When MnCd₁₂As₂₃ (space group P1, triclinic) is calculated with r2SCAN+rVV10, the volume of the conventional unit cell is 895.0 Å³, the number of atoms in the cell is 36 and the volume per atom is 24.86 Å³.
We ran PBE0 on MnTa2O6 (space group P42/mnm) and found that its volume of the unit cell is 212.4 Å³ and its number of atoms in the cell is 18.
We ran LDA+U on ZnIn₂SnN₄ (space group Pmm2, orthorhombic) and found that its unit-cell volume is 112.2 Å³ and its number of atoms in the cell is 8.
We ran MS-PBEl on Pr₂Zr₂O₅S₂ (space group I4/mmm, tetragonal) and found that its conventional cell volume (Z = 2) is 389.0 Å³ and its volume per atom is 17.68 Å³.
We ran r2SCAN+rVV10 on C₆H₈Cu₂I₂N₂ (space group P1̄, triclinic) and found that its conventional cell volume is 496.4 Å³, its number of atoms in the cell is 40 and its volume per atom is 12.41 Å³.
When PdGe (space group F-43m) is calculated with PET-OMat-S (machine-learned potential), the conventional cell volume (Z = 4) is 180.1 Å³.
We ran GGA-PBEsol on CSi3 (space group C2/m) and found that its unit-cell volume is 247.3 Å³ and its number of atoms in the cell is 16.
We ran GGA-PBEsol on InGaSSe2 (space group Cc) and found that its volume of the unit cell (Z = 4) is 599.7 Å³.